Formula, Space group, Case, Functional, Remark, Surface energy per unit area [J m⁻²]
VW5Mo6, "Immm, no. 71", "(001) face, 6.6 Å film", PBEsol, -, 3.4
ZnNbF6, "P312, no. 149", "(11-20) face, 12.5 Å film", r2SCAN, -, 0.8
tetragonal Mn2B, I4/mcm, (111) surface, r2SCAN, -, 2.8
Ba3Bi2(PO4)4, "C2/c, no. 15", "(100) face, half a plane of Ba termination above O", r2SCAN, -, 0.5
Sc2ZrZnN, "P4/mmm, no. 123", "(101) face, half a plane of ScZr termination above ScZnN", r2SCAN, -, 2.1
Sc4SiN3, P63/mmc, (10-12) surface, r2SCAN, -, 1.9
PdNiSn4, P21/c, "(010) surface, 13.9 Å film", r²SCAN+rVV10, doubtful: it includes the strain energy of another functional's geometry, 0.9
Cu3Al4O8, "P21/c, no. 14", (20-5) face, r²SCAN+U, -, 1.4
Rb2TiF5, "Immm, no. 71", "(010) face, 15.8 Å film", r2SCAN, -, 0.5
Y2IrGe, "P21/m, no. 11", "(010) face, 8.2 Å film", optPBE-vdW, doubtful: it includes the strain energy of another functional's geometry, 1.3
Ge2O3F2, P-1, "(110) surface, ending in half a plane of F over GeF", r2SCAN, -, 0.6
SrNi2B2, Cmcm, "(110) surface, ending in 2 B over SrNi2", r2SCAN, -, 1.7
Sb8S3, "R-3m, no. 166", (0001) face, r²SCAN+D4, -, 0.2
orthorhombic cesium calcium iodide, "Pnma, no. 62", "(100) face, 2 I termination above Cs", r²SCAN+rVV10, -, 0.3
InAl2As3, Pmn21, "(100) surface, 6.2 Å film", r²SCAN+D3(BJ)-ATM, -, 0.9
SrNi2V2O8, "I41cd, no. 110", (110) face, r²SCAN+U, -, 1.2